Zr2Cr4Si5 (Ibam), neutral Va(Zr), Zr-rich conditions
functional: r2SCAN
defect formation energy: 2.94 eV